Simulation summary

At the DFT-r2SCAN level, Na8Fe5O10 in Cm (remark: another spin order may be lower) shows a total magnetization per formula unit of 17.99 μB.
At the r2SCAN+rVV10 level, triclinic Hg8Cd15NbSe16S8 in P1, No. 1 (remark: the magnetic order is undecided) shows a total magnetization per formula unit of 2.13 μB.
According to r2SCAN+rVV10, orthorhombic Y5As4Te in Immm, No. 71 has a total magnetization per formula unit of 0.00 μB.
At the DFT-HSE06 level, tetragonal yttrium titanium oxysulfide (Y2Ti2O5S2) in I4/mmm, No. 139 shows a total magnetization per formula unit of 0.00 μB.
According to DFT-r2SCAN, NpAm2O6 in P-3m1 has a total magnetization per formula unit of 13.00 μB.
At the r2SCAN+rVV10 level, monoclinic GeSiSe4 in C2/m, No. 12 shows a total magnetization per formula unit of 0.00 μB.
According to DFT-r2SCAN, monoclinic La2PdIrO6 in P2_1/c, No. 14 has a total magnetization per formula unit of 0.00 μB.
At the DFT-PBEsol level, ilmenite cobalt metatitanate (remark: other calculations of this phase find no net moment) shows a total magnetization per formula unit of 3.0 μB.
At the DFT-PBEsol level, CuMn4O8 in R-3m (remark: another spin order may be lower) shows a total magnetization per formula unit of 11.03 μB.
According to DFT-r2SCAN, Hf2ReCu in Fm-3m has a total magnetization per formula unit of 0.00 μB.
At the r2SCAN+rVV10 level, rhombohedral Zn4SnO5 in R-3m, No. 166 (remark: the magnetic order is undecided) shows a total magnetization per formula unit of 0.00 μB.
At the SOGGA level, triclinic FeCo2NiPd in P-1, No. 2 (remark: another spin order may be lower) shows a total magnetization per formula unit of 6.95 μB.
According to DFT-r2SCAN, hexagonal Ta3Cr3SiP2 in P-62m, No. 189 has a total magnetization per formula unit of 0.00 μB.
At the DFT-r2SCAN level, HfRuSi in P-62m shows a total magnetization per formula unit of 0.00 μB.
According to r2SCANh, FeSb2O4 in P42/mbc (remark: in its own antiferromagnetic order) has a total magnetization per formula unit of 0.00 μB.
At the DFT-r2SCAN level, cubic KLi4Zn3F12 in Im-3, No. 204 shows a total magnetization per formula unit of 1.0 μB.